Calculated properties

compound, theory, spin contribution to the Ce magnetic moment [Bohr magnetons]
wakefieldite (cerium vanadate), revPBE+D3, 0.72